We ran r²SCAN on AlAu₄Sr (Cmcm) and found that its unscreened plasma frequency is 4.95 eV, its √⟨v_F²⟩ is 8.25 ×10⁵ m/s, its ρλ is 17.3 ×10⁻¹⁶ Ω m², its ωp,min is 3.95 eV, its maximum plasma frequency is 5.53 eV and its figure of merit ρλ along the optimal transport axis is 14.1 ×10⁻¹⁶ Ω m².
When AgCa₂Ge₂ (P4/mbm) is calculated with r²SCAN, the unscreened plasma frequency is 3.63 eV, the √⟨v_F²⟩ is 5.48 ×10⁵ m/s, the ρλ is 22.2 ×10⁻¹⁶ Ω m², the ωp,min is 2.64 eV, the maximum plasma frequency is 4.04 eV and the figure of merit ρλ along the optimal transport axis is 19.5 ×10⁻¹⁶ Ω m².
We ran r²SCAN on GaAgMg₂Ba (I4mm) and found that its unscreened plasma frequency is 3.61 eV, its √⟨v_F²⟩ is 4.33 ×10⁵ m/s, its ρλ is 20.4 ×10⁻¹⁶ Ω m², its ωp,min is 3.25 eV, its maximum plasma frequency is 4.23 eV and its figure of merit ρλ along the optimal transport axis is 20.1 ×10⁻¹⁶ Ω m².
When IrCoMg₄La₂ (Amm2) is calculated with r²SCAN, the unscreened plasma frequency is 2.40 eV, the √⟨v_F²⟩ is 3.09 ×10⁵ m/s, the ρλ is 29.7 ×10⁻¹⁶ Ω m², the ωp,min is 1.83 eV, the maximum plasma frequency is 3.14 eV and the figure of merit ρλ along the optimal transport axis is 19.1 ×10⁻¹⁶ Ω m².
We ran r²SCAN on SnMgY (I4/mmm) and found that its unscreened plasma frequency is 2.95 eV, its √⟨v_F²⟩ is 5.07 ×10⁵ m/s, its ρλ is 29.9 ×10⁻¹⁶ Ω m², its ωp,min is 2.05 eV, its maximum plasma frequency is 3.31 eV and its figure of merit ρλ along the optimal transport axis is 24.2 ×10⁻¹⁶ Ω m².
When FeY₂ (C2/m) is calculated with r²SCAN, the unscreened plasma frequency is 1.83 eV, the √⟨v_F²⟩ is 2.13 ×10⁵ m/s, the ρλ is 35.0 ×10⁻¹⁶ Ω m², the ωp,min is 1.47 eV, the maximum plasma frequency is 2.00 eV and the figure of merit ρλ along the optimal transport axis is 27.7 ×10⁻¹⁶ Ω m².
When Pd₃MgBa₂As₄ (P4̄m2) is calculated with r²SCAN, the unscreened plasma frequency is 3.48 eV, the √⟨v_F²⟩ is 5.60 ×10⁵ m/s, the ρλ is 23.6 ×10⁻¹⁶ Ω m², the ωp,min is 2.11 eV, the maximum plasma frequency is 4.00 eV and the figure of merit ρλ along the optimal transport axis is 18.1 ×10⁻¹⁶ Ω m².
When SnAg₄Ba₂Sb₃ (P4̄m2) is calculated with r2SCAN+rVV10, the unscreened plasma frequency is 2.61 eV, the √⟨v_F²⟩ is 4.29 ×10⁵ m/s, the ρλ is 34.2 ×10⁻¹⁶ Ω m², the ωp,min is 1.57 eV, the maximum plasma frequency is 3.00 eV and the figure of merit ρλ along the optimal transport axis is 26.6 ×10⁻¹⁶ Ω m².
We ran r²SCAN on Ta₅Hf (Cmmm) and found that its unscreened plasma frequency is 6.31 eV, its √⟨v_F²⟩ is 4.70 ×10⁵ m/s, its ρλ is 6.20 ×10⁻¹⁶ Ω m², its ωp,min is 5.34 eV, its maximum plasma frequency is 7.42 eV and its figure of merit ρλ along the optimal transport axis is 4.42 ×10⁻¹⁶ Ω m².
We ran r2SCAN+rVV10 on BiCuHf (Pmma) and found that its unscreened plasma frequency is 3.76 eV, its √⟨v_F²⟩ is 4.92 ×10⁵ m/s, its ρλ is 20.6 ×10⁻¹⁶ Ω m², its ωp,min is 1.05 eV, its maximum plasma frequency is 5.95 eV and its figure of merit ρλ along the optimal transport axis is 9.02 ×10⁻¹⁶ Ω m².
When Ga₂Pd₃S₂ (R3̄m) is calculated with r²SCAN, the unscreened plasma frequency is 3.14 eV, the √⟨v_F²⟩ is 4.54 ×10⁵ m/s, the ρλ is 24.1 ×10⁻¹⁶ Ω m², the ωp,min is 3.13 eV, the maximum plasma frequency is 3.18 eV and the figure of merit ρλ along the optimal transport axis is 22.5 ×10⁻¹⁶ Ω m².
We ran r²SCAN on VCo4Al5 (P4/mmm) and found that its unscreened plasma frequency is 2.54 eV, its √⟨v_F²⟩ is 3.89 ×10⁵ m/s, its ρλ is 30.7 ×10⁻¹⁶ Ω m², its ωp,min is 1.25 eV, its maximum plasma frequency is 2.98 eV and its figure of merit ρλ along the optimal transport axis is 22.6 ×10⁻¹⁶ Ω m².
When PtCo₂Ti₂ (Cmcm) is calculated with r²SCAN, the unscreened plasma frequency is 3.07 eV, the √⟨v_F²⟩ is 3.45 ×10⁵ m/s, the ρλ is 20.2 ×10⁻¹⁶ Ω m², the ωp,min is 1.07 eV, the maximum plasma frequency is 3.88 eV and the figure of merit ρλ along the optimal transport axis is 12.7 ×10⁻¹⁶ Ω m².
We ran r²SCAN on Sn₂RhMgSr (P4/nmm) and found that its unscreened plasma frequency is 4.26 eV, its √⟨v_F²⟩ is 6.42 ×10⁵ m/s, its ρλ is 17.7 ×10⁻¹⁶ Ω m², its ωp,min is 3.32 eV, its maximum plasma frequency is 4.67 eV and its figure of merit ρλ along the optimal transport axis is 14.9 ×10⁻¹⁶ Ω m².
We ran r²SCAN on AlZn (P4/nmm) and found that its unscreened plasma frequency is 10.26 eV, its √⟨v_F²⟩ is 15.0 ×10⁵ m/s, its ρλ is 7.39 ×10⁻¹⁶ Ω m², its ωp,min is 8.86 eV, its maximum plasma frequency is 10.89 eV and its figure of merit ρλ along the optimal transport axis is 6.68 ×10⁻¹⁶ Ω m².
When Ag9Zn2Al (P4/mmm) is calculated with r²SCAN, the unscreened plasma frequency is 7.79 eV, the √⟨v_F²⟩ is 11.8 ×10⁵ m/s, the ρλ is 9.86 ×10⁻¹⁶ Ω m², the ωp,min is 7.56 eV, the maximum plasma frequency is 7.91 eV and the figure of merit ρλ along the optimal transport axis is 9.46 ×10⁻¹⁶ Ω m².
When AgNb₅ (Cmmm) is calculated with r²SCAN, the unscreened plasma frequency is 4.97 eV, the √⟨v_F²⟩ is 4.38 ×10⁵ m/s, the ρλ is 9.31 ×10⁻¹⁶ Ω m², the ωp,min is 4.65 eV, the maximum plasma frequency is 5.29 eV and the figure of merit ρλ along the optimal transport axis is 8.28 ×10⁻¹⁶ Ω m².
We ran r²SCAN on CuYBN (P4/nmm) and found that its unscreened plasma frequency is 5.09 eV, its √⟨v_F²⟩ is 6.34 ×10⁵ m/s, its ρλ is 12.3 ×10⁻¹⁶ Ω m², its ωp,min is 3.57 eV, its maximum plasma frequency is 5.70 eV and its figure of merit ρλ along the optimal transport axis is 9.90 ×10⁻¹⁶ Ω m².
When Ti4WPd3 (P4/mmm) is calculated with r²SCAN, the unscreened plasma frequency is 3.86 eV, the √⟨v_F²⟩ is 3.32 ×10⁵ m/s, the ρλ is 11.9 ×10⁻¹⁶ Ω m², the ωp,min is 2.68 eV, the maximum plasma frequency is 4.33 eV and the figure of merit ρλ along the optimal transport axis is 9.56 ×10⁻¹⁶ Ω m².
We ran r²SCAN on PtNi₂Y₆ (Immm) and found that its unscreened plasma frequency is 1.58 eV, its √⟨v_F²⟩ is 1.76 ×10⁵ m/s, its ρλ is 38.3 ×10⁻¹⁶ Ω m², its ωp,min is 1.26 eV, its maximum plasma frequency is 1.85 eV and its figure of merit ρλ along the optimal transport axis is 28.5 ×10⁻¹⁶ Ω m².
When Zr2Cr3Si (Cmcm) is calculated with r²SCAN, the unscreened plasma frequency is 2.35 eV, the √⟨v_F²⟩ is 2.25 ×10⁵ m/s, the ρλ is 21.5 ×10⁻¹⁶ Ω m², the ωp,min is 1.54 eV, the maximum plasma frequency is 2.76 eV and the figure of merit ρλ along the optimal transport axis is 16.0 ×10⁻¹⁶ Ω m².
We ran r²SCAN on Sr2Pd4Zn3In (P-4m2) and found that its unscreened plasma frequency is 4.49 eV, its √⟨v_F²⟩ is 6.42 ×10⁵ m/s, its ρλ is 17.0 ×10⁻¹⁶ Ω m², its ωp,min is 3.92 eV, its maximum plasma frequency is 4.76 eV and its figure of merit ρλ along the optimal transport axis is 15.2 ×10⁻¹⁶ Ω m².
When Ti6Sn2Sb (P-62m) is calculated with r²SCAN, the unscreened plasma frequency is 1.97 eV, the √⟨v_F²⟩ is 2.48 ×10⁵ m/s, the ρλ is 33.4 ×10⁻¹⁶ Ω m², the ωp,min is 1.26 eV, the maximum plasma frequency is 2.91 eV and the figure of merit ρλ along the optimal transport axis is 15.5 ×10⁻¹⁶ Ω m².
When MnCu7 (Fm-3m) is calculated with r²SCAN, the unscreened plasma frequency is 5.50 eV, the √⟨v_F²⟩ is 6.55 ×10⁵ m/s and the ρλ is 11.3 ×10⁻¹⁶ Ω m².
We ran r²SCAN on Ni₉CrZr₂ (P4/mmm) and found that its unscreened plasma frequency is 2.67 eV, its √⟨v_F²⟩ is 2.07 ×10⁵ m/s, its ρλ is 23.5 ×10⁻¹⁶ Ω m², its ωp,min is 2.17 eV, its maximum plasma frequency is 2.89 eV and its figure of merit ρλ along the optimal transport axis is 19.1 ×10⁻¹⁶ Ω m².
When Al₅Co₆Ti (Cmmm) is calculated with r²SCAN, the unscreened plasma frequency is 3.84 eV, the √⟨v_F²⟩ is 5.16 ×10⁵ m/s, the ρλ is 17.6 ×10⁻¹⁶ Ω m², the ωp,min is 2.32 eV, the maximum plasma frequency is 4.60 eV and the figure of merit ρλ along the optimal transport axis is 12.4 ×10⁻¹⁶ Ω m².
When Al₂Sc₆N (Fm3̄m) is calculated with r²SCAN, the unscreened plasma frequency is 2.73 eV, the √⟨v_F²⟩ is 2.49 ×10⁵ m/s, the ρλ is 17.1 ×10⁻¹⁶ Ω m² and the spin polarisation of the current is 3 %.
When Hf₂ScSi₂ (P4/mbm) is calculated with r²SCAN, the unscreened plasma frequency is 2.78 eV, the √⟨v_F²⟩ is 2.90 ×10⁵ m/s, the ρλ is 19.8 ×10⁻¹⁶ Ω m², the ωp,min is 2.68 eV, the maximum plasma frequency is 2.96 eV and the figure of merit ρλ along the optimal transport axis is 17.4 ×10⁻¹⁶ Ω m².
When Hf3CuAu2Al3 (P-62m) is calculated with r²SCAN, the unscreened plasma frequency is 2.01 eV, the √⟨v_F²⟩ is 2.77 ×10⁵ m/s, the ρλ is 37.5 ×10⁻¹⁶ Ω m², the ωp,min is 1.96 eV, the maximum plasma frequency is 2.10 eV and the figure of merit ρλ along the optimal transport axis is 35.5 ×10⁻¹⁶ Ω m².
When AuSc₄C₂S (P6̄m2) is calculated with r²SCAN, the unscreened plasma frequency is 2.43 eV, the √⟨v_F²⟩ is 3.67 ×10⁵ m/s, the ρλ is 32.9 ×10⁻¹⁶ Ω m², the ωp,min is 1.01 eV, the maximum plasma frequency is 2.89 eV and the figure of merit ρλ along the optimal transport axis is 23.5 ×10⁻¹⁶ Ω m².
We ran r²SCAN on Ni₂USiC (Cmcm) and found that its unscreened plasma frequency is 1.95 eV, its √⟨v_F²⟩ is 1.59 ×10⁵ m/s, its ρλ is 23.5 ×10⁻¹⁶ Ω m², its ωp,min is 1.54 eV, its maximum plasma frequency is 2.21 eV and its figure of merit ρλ along the optimal transport axis is 20.0 ×10⁻¹⁶ Ω m².
When Zn₁₅Rh (P6̄m2) is calculated with r²SCAN, the unscreened plasma frequency is 6.16 eV, the √⟨v_F²⟩ is 9.83 ×10⁵ m/s, the ρλ is 13.6 ×10⁻¹⁶ Ω m², the ωp,min is 6.15 eV, the maximum plasma frequency is 6.19 eV and the figure of merit ρλ along the optimal transport axis is 12.9 ×10⁻¹⁶ Ω m².